Simulation summary

Task: estimate the r²SCAN+rVV10 result for P42/nmc Nb4O5(100) on Amm2 BaTiO3(010) (remark: this method failed a lab check: work of separation).
Answer: work of separation per unit area 2.31 J m⁻²

Task: estimate the r²SCAN+rVV10 result for potassium fluoride (100)/AgScO2 (01-12).
Answer: work of separation per unit area 0.508 J m⁻², shortest interatomic distance across the interface 2.12 Å and potential step due to the interface dipole -2.05 eV

Q: What does r²SCAN+rVV10 give for LaRh2 (100)/lanthanum copper oxysulfide (001) (remark: this method failed a lab check: work of separation)?
A: The work of separation per unit area is 2.74 J m⁻².

Task: estimate the r²SCAN+rVV10 result for indium (101)/YGe3 (010).
Answer: work of separation per unit area 1.72 J m⁻², shortest interatomic distance across the interface 3.13 Å and interfacial contact potential 1.22 eV

Q: What does r²SCAN+rVV10 give for magnesium chloride (0001)/yttrium fluorosulfide (0001)?
A: The work of separation per unit area is 0.193 J m⁻², the shortest interatomic distance across the interface is 3.01 Å and the potential step due to the interface dipole is -0.583 eV.

Q: What does r²SCAN+rVV10 give for YMg (110)/LuMg (110)?
A: The work of separation per unit area is 2.39 J m⁻², the shortest interatomic distance across the interface is 3.22 Å and the interfacial contact potential is -0.103 eV.

Task: estimate the r²SCAN+rVV10 result for Fm-3m Cs2TeBr6(100) on I-4 Cu2ZnSnS4(100), fit 2.
Answer: work of separation per unit area 0.124 J m⁻²

Q: What does r²SCAN+rVV10 give for titanium monosilicide (210)/Ti9Se2 (010)?
A: The work of separation per unit area is 2.26 J m⁻², the shortest interatomic distance across the interface is 2.52 Å and the interfacial contact potential is 0.41 eV.

Q: What does r²SCAN+rVV10 give for the CoO-ended PtCoO2 (01−11)–sodium (110) interface (remark: this method failed its lab check)?
A: The interface separation energy is 1.57 J m⁻², the work of adhesion (capped at twice the metal surface energy) is 0.53 J m⁻² and the angle of contact is 0 degrees.

Task: estimate the r²SCAN+rVV10 result for lead (100)/nickel subsulfide (10-11).
Answer: work of separation per unit area 1.14 J m⁻², shortest interatomic distance across the interface 2.64 Å and interfacial contact potential -0.82 eV

Q: What does r²SCAN+rVV10 give for sodium chloride (100)/neodymium disulfide (100), fit 3?
A: The work of separation per unit area is 0.241 J m⁻², the shortest interatomic distance across the interface is 3.14 Å and the potential step due to the interface dipole is -0.706 eV.

Q: What does r²SCAN+rVV10 give for RbYS2 (10-14)/indium phosphide (110)?
A: The work of separation per unit area is 0.623 J m⁻², the shortest interatomic distance across the interface is 2.62 Å and the potential step due to the interface dipole is -1.41 eV.

Task: estimate the r²SCAN+rVV10 result for LaMg2 (111)/molybdenum diselenide (0001) (remark: this method failed a lab check: work of separation).
Answer: work of separation per unit area 0.99 J m⁻²

Task: estimate the r²SCAN+rVV10 result for Fm-3m SrO(100) on Fm-3m ScN(100).
Answer: work of separation per unit area 0.573 J m⁻², shortest interatomic distance across the interface 2.14 Å and potential step due to the interface dipole -1.31 eV

Q: What does r²SCAN+rVV10 give for NbIr3 (111)/tungsten diselenide (0001) (remark: this method failed a lab check: work of separation)?
A: The work of separation per unit area is 1.31 J m⁻².

Q: What does r²SCAN+rVV10 give for R-3m LiRhO2(0001) on Pnma BaI2(001)?
A: The work of separation per unit area is 0.576 J m⁻², the shortest interatomic distance across the interface is 2.52 Å and the potential step due to the interface dipole is -2.23 eV.

Q: What does r²SCAN+rVV10 give for barium fluoride (111)/arsenic telluride (001)?
A: The work of separation per unit area is 0.249 J m⁻², the shortest interatomic distance across the interface is 2.95 Å and the potential step due to the interface dipole is -0.256 eV.

Task: estimate the r²SCAN+rVV10 result for Zr3Si (100)/chrome carbide (001).
Answer: work of separation per unit area 4.28 J m⁻², shortest interatomic distance across the interface 2.32 Å and interfacial contact potential -1.08 eV

Task: estimate the r²SCAN+rVV10 result for P63/m Nb3Te4(11-20) on P-3m1 SnS2(0001) (remark: this method failed a lab check: work of separation).
Answer: work of separation per unit area 0.362 J m⁻²

Task: estimate the r²SCAN+rVV10 result for the sodium chloride (001)–lead (111) interface (remark: this method failed a lab check: a work of adhesion's change between two substrates).
Answer: interface separation energy 0.24 J m⁻², work of adhesion (capped at twice the metal surface energy) 0.24 J m⁻² and angle of contact 119 degrees

Task: estimate the r²SCAN+rVV10 result for barium selenide (100)/tin(IV) fluoride (001).
Answer: work of separation per unit area 0.38 J m⁻², shortest interatomic distance across the interface 2.67 Å and potential step due to the interface dipole -2.46 eV

Task: estimate the r²SCAN+rVV10 result for Fd-3m YNi2(111) on Fm-3m SrCl2(111) (remark: this method failed a lab check: work of separation).
Answer: work of separation per unit area 0.851 J m⁻²

Task: estimate the r²SCAN+rVV10 result for niobium triselenide (001)/scandium(III) telluride (001) (remark: this method failed a lab check: work of separation).
Answer: work of separation per unit area 0.449 J m⁻²

Task: estimate the r²SCAN+rVV10 result for osmium (10-10)/NbBO4 (110) (remark: this method failed a lab check: work of separation).
Answer: work of separation per unit area 1.97 J m⁻²

Q: What does r²SCAN+rVV10 give for LaPt2 (100)/indium phosphide (100) (remark: this method failed a lab check: work of separation)?
A: The work of separation per unit area is 2.12 J m⁻².

Task: estimate the r²SCAN+rVV10 result for Sb2Te (0001)/SrMg2As2 (0001) (remark: this method failed a lab check: work of separation).
Answer: work of separation per unit area 0.575 J m⁻²

Task: estimate the r²SCAN+rVV10 result for Pm-3m ScAl3(100) on P63/mmc PtSn(10-10).
Answer: work of separation per unit area 2.21 J m⁻², shortest interatomic distance across the interface 2.44 Å and interfacial contact potential -0.10 eV

Task: estimate the r²SCAN+rVV10 result for bcc tungsten (100)/hafnium disulfide (0001), fit 2 (remark: this method failed a lab check: work of separation).
Answer: work of separation per unit area 2.30 J m⁻²

Q: What does r²SCAN+rVV10 give for yttrium monosilicide (010)/magnesium tantalate (101) (remark: this method failed a lab check: work of separation)?
A: The work of separation per unit area is 1.52 J m⁻².

Q: What does r²SCAN+rVV10 give for W(110) on Ta2O5(100) (B-type pentoxide structure) (remark: this method failed a lab check: a work of adhesion's change between two substrates)?
A: The interface separation energy is 1.97 J m⁻², the work of adhesion (capped at twice the metal surface energy) is 1.97 J m⁻² and the angle of contact is 120 degrees.

Task: estimate the r²SCAN+rVV10 result for AlB2-type yttrium disilicide (10-10)/zinc monoantimonide (100) (remark: this method failed a lab check: work of separation).
Answer: work of separation per unit area 0.93 J m⁻²

Task: estimate the r²SCAN+rVV10 result for copper (100)/zinc selenide (100) (remark: this method failed a lab check: work of separation).
Answer: work of separation per unit area 1.63 J m⁻²